SevenNet-0 (machine-learned potential) predicts that GaAlPSb [Pmm2] has a unit cell volume (4 atoms) of 99.46 Å³ and a volume per atom of 24.87 Å³.
r2SCAN predicts that RuMoSi [F-43m] has a unit cell volume (12 atoms) of 193.6 Å³.
r2SCAN predicts that PtTe5 [P-1] has a unit cell volume of 178.5 Å³ and a number of atoms in the cell of 6.
PET-OMAD-S (machine-learned potential) predicts that GaInSeTe [Fmmm] has a unit cell volume of 855.4 Å³ and a number of formula units Z of 8.
PBE gives CoFeB2 [Amm2] a unit cell volume of 62.96 Å³, a number of formula units Z of 2 and a volume per atom of 7.870 Å³.
r2SCAN gives Zr3CBiN [P-3m1] a unit cell volume (Z = 2) of 196.7 Å³ and a volume per atom of 16.39 Å³.
PBEsol gives RuTi [Cmmm] a unit cell volume of 57.25 Å³, a number of atoms in the cell of 4 and a volume per atom of 14.31 Å³.
r2SCAN+rVV10 predicts that BiGdBr6 [C2] has a unit cell volume of 563.8 Å³ and a number of formula units Z of 2.
r2SCAN+rVV10 predicts that W2PtTe3Se3 [R3] has a unit cell volume (hexagonal axes, Z = 3) of 656.6 Å³.
r2SCAN gives CuLa2Ge3 [P-6m2] a unit cell volume of 137.5 Å³ and a number of formula units Z of 1.
PBEsol predicts that Zn2Nb [P6/mmm] has a unit cell volume (3 atoms) of 44.86 Å³.
PET-MAD-S 1.6 (machine-learned potential) gives rock-salt ScS [Fm-3m] a unit cell volume of 141.6 Å³, a number of atoms in the cell of 8 and a volume per atom of 17.70 Å³.
PBEsol predicts that ScHfRe3Al [P63mc] has a unit cell volume (Z = 2) of 199.8 Å³ and a volume per atom of 16.65 Å³.
r2SCAN gives BeSb2 [I41/amd] a unit cell volume of 322.0 Å³, a number of atoms in the cell of 12 and a volume per atom of 26.83 Å³.
r2SCAN predicts that Zn4MgS5 [I-4m2] has a unit cell volume (20 atoms) of 403.2 Å³ and a volume per atom of 20.16 Å³.
PET-OMAD-S+D3(BJ) (machine-learned potential) gives Zn3Be2S5 [R3m] a unit cell volume (hexagonal axes, Z = 3) of 501.7 Å³.
LAK predicts that GaCd2AgSe4 [Pm] has a unit cell volume (8 atoms) of 230.3 Å³.
r2SCAN gives K2Fe5Se5 [I4/m] a unit cell volume of 1092 Å³, a number of atoms in the cell of 48 and a volume per atom of 22.75 Å³.
revTPSS gives CsOH [Cmc21] a unit cell volume of 224.0 Å³, a number of formula units Z of 4 and a volume per atom of 18.67 Å³.
LAK gives MoTi2Cd [P4/mmm] a unit cell volume (Z = 1) of 73.18 Å³.
r2SCAN+rVV10 gives Al5Ga3 [Im-3m] a unit cell volume of 521.6 Å³ and a number of formula units Z of 4.
r2SCAN gives SnTl2STe2 [P3m1] a unit cell volume (Z = 1) of 182.2 Å³ and a volume per atom of 30.36 Å³.
MS1 predicts that alpha-Sn has a unit cell volume (8 atoms) of 281.7 Å³.
PBEsol predicts that Ge3Si2 [R-3m] has a unit cell volume (hexagonal axes, 30 atoms) of 646.8 Å³.
PBEsol gives Pt2AgZn [P4/mmm] a unit cell volume of 59.33 Å³, a number of atoms in the cell of 4 and a volume per atom of 14.83 Å³.
r2SCAN predicts that Au5AgCu4 [P4/mmm] has a unit cell volume of 150.9 Å³, a number of formula units Z of 1 and a volume per atom of 15.09 Å³.
PBEsol predicts that PtIr5 [Cmmm] has a unit cell volume of 170.5 Å³ and a number of formula units Z of 2.
r2SCAN gives Zr5Sc4 [R-3m] a unit cell volume (hexagonal axes) of 645.6 Å³ and a number of formula units Z of 3.
PBEsol predicts that AgTa3 [Pm-3n] has a unit cell volume of 139.0 Å³ and a number of formula units Z of 2.
SevenNet-l3i5+D3(BJ) (machine-learned potential) predicts that BeMg3Te4 [P-43m] has a unit cell volume of 241.3 Å³ and a number of atoms in the cell of 8.
r2SCAN gives AgRh2Mg8 [Cmmm] a unit cell volume of 414.9 Å³, a number of atoms in the cell of 22 and a volume per atom of 18.86 Å³.
r2SCAN+rVV10 predicts that VCs3Te3S [Pnma] has a unit cell volume (Z = 4) of 1327 Å³.